Calculated properties

| Crystal | Space group | Theory | Plasma frequency [eV] | Rms Fermi velocity [×10⁵ m/s] | Resistivity times mean free path [×10⁻¹⁶ Ω m²] | Lowest plasma frequency [eV] | Highest plasma frequency [eV] | Resistivity times mean free path along best axis [×10⁻¹⁶ Ω m²] |
|---|---|---|---|---|---|---|---|---|
| AlAuCu | I4mm | r2SCAN | 7.63 | 11.4 | 9.90 | 6.46 | 8.15 | 8.86 |